First-principles data

1. AlC<sub>2</sub>P (Pmc2<sub>1</sub>, #26): DFT-r2SCAN density 3.24 g/cm³, energy above competing phases 284 meV/atom, cohesive energy 5.64 eV/atom
2. Y<sub>4</sub>AuAsSe<sub>2</sub> (P-1, #2): DFT-r2SCAN density 6.615 g/cm³, mean distance to the nearest neighbour 2.890 Å, lattice constant a 8.117 Å, lattice constant b 8.217 Å, lattice constant c 8.253 Å
3. Cd<sub>4</sub>TeS<sub>7</sub> (R3, #146): r2SCAN+rVV10 density 4.99 g/cm³, energy above competing phases 71 meV/atom, cohesive energy 2.90 eV/atom
4. B<sub>2</sub>AsP (I-42d, #122): DFT-r2SCAN density 4.19 g/cm³, energy above competing phases 17 meV/atom, cohesive energy 4.95 eV/atom